When the (10-10) surface of La2Ir in P-3m1 (3.6 Å film) is calculated with PET-OMAD-S (machine-learned potential), the surface energy is 1.0 J/m2.

When the (100) facet of Pd3Te2 in Cmcm (Pd3Te2 termination above Pd3Te2) is calculated with r2SCAN, the surface energy is 0.6 J/m2.

We ran r2SCAN on the (11-20) surface of Sr2MgTeO6 in R-3 and found that its surface energy is 1.4 J/m2.

When the (10-1) facet of BaNdInO4 in P21/c (O termination above O and BaInO) is calculated with r2SCAN, the surface energy is 1.2 J/m2.